Computed values

- Sc6PtSe2 (P-62m): LDA unit cell volume (9 atoms) 170.1 Å³, volume per atom 18.90 Å³
- MgSnVO3F3 (Pmn21): r2SCAN unit cell volume 204.5 Å³, number of formula units Z 2
- Si2Se3S (I212121): r²SCAN+rVV10 unit cell volume 569.8 Å³, number of formula units Z 4
- Ge2Sn3ZnO6 (P4mm): rVV10 unit cell volume (12 atoms) 202.8 Å³